With LDA, we obtain for the V<sub>S</sub><sup>×</sup> defect (site 1 of 3) in MgAg<sub>2</sub>GeS<sub>4</sub> (No. 31) (32-atom cell) a computed largest spacing between adjacent energy levels near the Fermi level of 1.230 eV and a computed E<sub>LUMO</sub> − E<sub>HOMO</sub> of 1.230 eV.
With r2SCAN, we obtain for the Hg<sub>Cu</sub> defect (site 1 of 2) in Cu<sub>2</sub>InAlS<sub>3</sub>Se (No. 1) (1 in 8) a computed largest spacing between adjacent energy levels near the Fermi level of 0.630 eV and a computed E<sub>LUMO</sub> − E<sub>HOMO</sub> of 0.000 eV.
Calculations on Cl substituting for Br in CsTlBr2 (R-3m) (1 in 14) with GW (G0W0 from r2SCAN) yield a computed largest spacing between adjacent energy levels near the Fermi level of 5.075 eV and a computed E<sub>LUMO</sub> − E<sub>HOMO</sub> of 5.075 eV.
Calculations on S substituting for Se (site 1 of 3) in MgCu2SiSe4 (Pmn21) (1 in 16) with HSE06 yield a computed largest spacing between adjacent energy levels near the Fermi level of 2.165 eV and a computed E<sub>LUMO</sub> − E<sub>HOMO</sub> of 2.165 eV.